Ga₃InTe₂Se₂ (Cm), uniaxial strain ∥ [010]: -1% / HSE06+D3 / maximum first-shell Ga–neighbour separation r_max: 2.622 Å / ⟨ε_⊥⟩: 0.115 %